DFT results

[rigid-ion Morse (force field)] Sr2ZrSnO6 [C2/m]: volume of the unit cell = 274.9 Å³, number of atoms in the cell = 20
[PET-OMAD-S (machine-learned potential)] Li2TaNbO6 [R3]: volume of the unit cell (hexagonal axes) = 315.0 Å³, number of atoms in the cell = 30
[DFT-r2SCAN] Mo₂Ti₂CN [Imm2, orthorhombic]: volume of the unit cell (Z = 2) = 149.7 Å³
[DFT-HSE06] La4Te3 [R-3m]: volume of the unit cell (hexagonal axes, 21 atoms) = 755.5 Å³
[r2SCAN+D3(BJ)] eriochalcite (H₄CuO₂Cl₂): volume of the unit cell (18 atoms) = 212.1 Å³, volume per atom = 11.78 Å³
[r2SCAN+rVV10] potassium mercury nickel bromide (K₂Hg₂NiBr₈) [C2/m, monoclinic]: volume of the unit cell (Z = 2) = 760.0 Å³
[DFT-PBEsol] Nb₂W₂CN [P3m1, trigonal]: volume of the unit cell (Z = 1) = 77.48 Å³
[DFT (LDA)] LaCu intermetallic [P6₃/mmc, hexagonal]: volume of the unit cell = 180.7 Å³, number of formula units Z = 4, volume per atom = 22.59 Å³
[DFT-r2SCAN] Cd2ZnHg3S3Se3 [Cm]: volume of the unit cell = 632.6 Å³, number of atoms in the cell = 24, volume per atom = 26.36 Å³
[DFT-HSE06] strontium lead phosphide (SrPbP) [P4/nmm, tetragonal]: volume of the unit cell = 180.3 Å³, number of formula units Z = 2
[HISS] InPb [Fddd]: volume of the unit cell (16 atoms) = 459.8 Å³
[DFT-HSE06] Pb₃MgS₃Se [R3m, rhombohedral]: volume of the unit cell (hexagonal axes) = 598.1 Å³, number of atoms in the cell = 24, volume per atom = 24.92 Å³
[SevenNet-l3i5 (machine-learned potential)] In₇N₃Sb₂As₂ [P1, triclinic]: volume of the unit cell (14 atoms) = 340.1 Å³, volume per atom = 24.29 Å³
[DFT-r2SCAN] hexagonal perovskite VCsCl₃: volume of the unit cell = 282.2 Å³, number of formula units Z = 2
[DFT-r2SCAN] MoZn₃ intermetallic [P4/mmm, tetragonal]: volume of the unit cell (Z = 1) = 57.20 Å³
[DFT-PBE] zirconium titanium nitride (ZrTiN₂) [R3̄m, rhombohedral]: volume of the unit cell (hexagonal axes) = 130.6 Å³, number of formula units Z = 3